HSE06 run on Rb3YF6 in Fm-3m, (110) surface, ending in 2 F over Rb3YF2, from the bulk band edges finished: VBM depth below vacuum = 8.86 eV
PBEsol+SOC run on Ag3Ga in Pm-3m finished: volume = 16.4 Å³ per atom